Computed values

| Formula | Space group | System | Method | Remark | Result | measured |
|---|---|---|---|---|---|---|
| Al1 Ca1 Sc1 | #194 | - | r2SCAN | - | interband ε2 (3 eV) 11; interband ε2 (5 eV) 6.6 | - |
| S6 Sn2 Zr1 | #162 | P-31m order with 33% unlike pairs | r2SCAN+rVV10 | doubtful: it includes the strain energy of another functional's geometry | energy of formation -1.0 eV per atom | - |
| Bi1 Br6 Li2 Na1 | #146 | - | DD-RSH-CAM | - | calculated smallest direct gap 5.461 eV | - |
| LiAlS2 | R-3m | - | HSE06 | - | lowest optical phonon at the zone centre (negative if imaginary) -146.2 cm⁻¹ | - |
| Ag1 S5 Sr2 U1 | #36 | - | r2SCAN+rVV10 | - | net moment 0.0 μB per atom | - |
| Mo1 V4 | #166 | - | r2SCAN | - | shear modulus 44 GPa; Young's modulus 122 GPa | - |
| C18H20CuN6O14 | #2 | - | r2SCAN+rVV10 | - | magnetisation 0.022 T | - |
| rock-salt NaI | - | Na vacancy diffusion, q=-1 | CCSD(T) embedded in RPA+ | - | migration barrier (one hop, over the shortest distance, 4.57 Å) 0.53 eV | - |
| CaHgI2 | R-3m | - | r2SCAN | - | lowest optical phonon at the zone centre (negative if imaginary) 16.77 cm⁻¹; mean electronic relative permittivity 3.592; long-wavelength refractive index (mean over directions) 1.895; birefringence (extraordinary less ordinary index) -0.001 | - |
| Fe1 Ge1 Mn1 | #59 | at 6 GPa | r2SCAN | - | net moment 1.8 μB per atom | - |
| lindgrenite (Cu3Mo2O8(OH)2) | - | - | r2SCAN | - | magnetisation 0.056 T | - |
| rock-salt HfN | - | +1.6% uniaxial strain along [111], other dimensions held | vdW-DF3-opt1 | - | density of states within about 0.2 eV of the Fermi level 0.307 states/eV per atom; mean Fermi velocity 10.70 10⁵ m/s; energy relative to the unstrained cell 3.397 meV/atom; uniaxial stress, positive in tension 6.777 GPa | - |
| Li3 S4 Ta1 | #215 | - | PET-MAD-S 1.6 (machine-learned potential) | without LO-TO splitting | top optical phonon 450 cm⁻¹ | - |
| Pt3 V1 | #221 | substitutional Cr on the vanadium site, 1 in 8 | r2SCAN | - | lattice constant a 3.898 Å; mean distance from the doped site to its 12 nearest neighbours 2.772 Å; change in volume per atom -0.080 % | - |
| Li2 O1 | #62 | +1.2% biaxial strain in the (001) plane | HSE06+BSE | - | binding energy of the lowest direct exciton 0.937 eV; energy of the lowest bright exciton 6.442 eV; refractive index at 589 nm with excitons 1.812 | unstrained Li2 O1 (cubic, Fm-3m): refractive index = 1.644 (at 589 nm, 298 K) |
| Ca2 Ga1 Ge3 Pd4 | #115 | - | r2SCAN | - | quadrupole coupling size (Ga) 17.8 MHz; highest NQR line (Ga) 8.88 MHz | - |
| Ag1 Ca2 Si2 | #12 | - | r2SCAN | - | elastic constant (C11) 100 GPa; elastic constant (C12) 41.7 GPa; elastic constant (C13) 34.4 GPa; elastic constant (C22) 125 GPa; elastic constant (C23) 29.6 GPa; elastic constant (C33) 106 GPa | - |
| Cs2Li2CeO4 | C2/m | - | r2SCAN | - | field gradient Vzz (Cs) -8.66 ×10²¹ V/m²; field gradient's asymmetry (Cs) 0.19; quadrupole coupling size (Cs) 0.718 MHz; highest NQR line (Cs) 0.153 MHz; field gradient Vzz (Li) 0.194 ×10²¹ V/m²; field gradient's asymmetry (Li) 0.28 | - |
| B1 K1 S3 | #14 | - | r2SCAN | - | energy of formation -0.8 eV per atom | - |
| Ge1 Hf1 Zr1 | #129 | - | PET-OMAD-S (machine-learned potential) | - | energy of formation -0.7 eV per atom | - |
| N5 Zr4 | #12 | face: (3 1 -2), rich: N | r2SCAN | - | surface energy of the lowest termination of (31−2) at the N-rich limit 1.36 J/m²; work function of the lowest termination of (31−2) at the N-rich limit 2.51 eV | - |
| Ca1 Mg1 Se4 Sr2 | #10 | - | r2SCAN+rVV10 | - | mean phonon frequency (Sr) 123 cm-1; mean phonon frequency (Ca) 185 cm-1; mean phonon frequency (Mg) 157 cm-1; mean phonon frequency (Se) 127 cm-1 | - |
| K3PaSn2S6 | C2/m | Pa on Sn's site | r2SCAN+rVV10 with HSE06 band edges | further charges may be stable | zero phonon line (hole capture at charge 0) 1.07 eV; relaxation energy (hole capture at charge 0) 0.30 eV; mean phonon energy (hole capture at charge 0) 29 meV; lower bound on the Huang Rhys factor (hole capture at charge 0) 10.4; classical barrier to nonradiative capture (hole capture at charge 0) 0.48 eV; emission peak if radiative (hole capture at charge 0) 0.76 eV | - |
| Si1 Sn9 | #160 | - | LDA | - | bulk modulus 49 GPa | - |